DFT results

RbCoFe2Br8 [P1] / r2SCAN+U+rVV10 / energy above the ground-state hull: 79 meV atom⁻¹ / calculated density: 4.01 g/cm3
SrNiF6 [R-3m] / r2SCAN+U / energy above the ground-state hull: 0.0 meV atom⁻¹ / calculated density: 4.48 g/cm3
KAgPb2I6 [R3] / r2SCAN+rVV10 / energy above the ground-state hull: 51 meV atom⁻¹ / cohesive energy (E_coh): 2.69 eV per atom / calculated density: 5.35 g/cm3 / formation energy per atom including spin-orbit coupling: -0.727 eV per atom
C15H14CoN2O4 [P-1] / r2SCAN+rVV10 / energy above the ground-state hull: 168 meV atom⁻¹ / cohesive energy (E_coh): 5.11 eV per atom / calculated density: 1.69 g/cm3
(NH4)2TiF6 [P-3m1] / r2SCAN+rVV10 / energy above the ground-state hull: 15 meV atom⁻¹ / cohesive energy (E_coh): 4.08 eV per atom / calculated density: 2.43 g/cm3
CsTl2NbS4 [I-42m] / r2SCAN+rVV10 / energy above the ground-state hull: 19 meV atom⁻¹ / cohesive energy (E_coh): 4.07 eV per atom / calculated density: 5.19 g/cm3 / formation energy per atom including spin-orbit coupling: -0.967 eV per atom
PaU2O8 [Pmma] / r²SCAN / energy above the ground-state hull: 0.0 meV atom⁻¹ / cohesive energy (E_coh): 7.17 eV per atom / calculated density: 8.13 g/cm3 / formation energy per atom including spin-orbit coupling: -3.580 eV per atom
Sr3TeS2 [Immm] / r2SCAN+rVV10 / energy above the ground-state hull: 55 meV atom⁻¹ / cohesive energy (E_coh): 4.70 eV per atom / calculated density: 4.13 g/cm3 / formation energy per atom including spin-orbit coupling: -2.282 eV per atom